First-principles data

perovskite GdVO₃; r2SCAN+U; magnetic moment per formula unit: 5.0 μB
Hf2CrRh (P4/mmm); GGA-PBEsol; magnetic moment per formula unit: 0.82 μB
tetragonal AgMg₂GaTe₄ (I4̄2m); HSEsol; magnetic moment per formula unit: 0.00 μB
tetragonal Ba₂CdAs₂ (I4/mmm); r²SCAN; magnetic moment per formula unit: 0.00 μB
MnTi2O6 (I41md); r2SCAN+U; magnetic moment per formula unit: 0.00 μB
SnReSe4 (P2/m); GGA-PBEsol (remark: another spin order may be lower); magnetic moment per formula unit: 0.72 μB
orthorhombic Cs₂PdCl₂F₂ (Cmmm); r2SCAN+rVV10; magnetic moment per formula unit: 0.00 μB
cubic Cr₄GeS₈ (F4̄3m); r²SCAN; magnetic moment per formula unit: 0.00 μB
tetragonal Cs₂TcI₅Br (I4mm); r2SCAN+rVV10; magnetic moment per formula unit: 0.00 μB
monoclinic Co₂PtAl₄ (Cm); GGA-PBEsol; magnetic moment per formula unit: 0.34 μB
Sc3AuO (Imma); r²SCAN; magnetic moment per formula unit: 0.00 μB
Heusler MnRh₂Ge; GGA-PBEsol; magnetic moment per formula unit: 4.65 μB
tetragonal CsCoAuAs (P4/nmm); r²SCAN; magnetic moment per formula unit: 0.00 μB
cubic Co₂₄Pt₅ (I4̄3m); r²SCAN; magnetic moment per formula unit: 46.71 μB
tetragonal KCrAs (P4/nmm); r2SCAN+rVV10; magnetic moment per formula unit: 0.00 μB
tetragonal Mn₄AlZn₃ (I4/mmm); GGA-PBEsol (remark: another spin order may be lower); magnetic moment per formula unit: 10.57 μB